DFT results

| compound | space group | functional | result |
|---|---|---|---|
| Na$_4$LiNp$_3$N$_8$ | R-3m | r2SCAN shifted to the HSE06 gap | calculated onset–gap separation (E$_{onset}$ − E$_{gap}$) 0.17 eV; threshold energy for direct absorption of 10 per micrometer 2.41 eV; direct optical absorption coefficient α at λ = 589 nm 4.6 per μm; ideal PCE at 0.5 μm absorber thickness (direct transitions only) 21.0 % |
| Sc6AlFeO2 | Fm-3m | MACE-MPA-0 (machine-learned potential) | Debye temperature from elastic constants 463.9 K |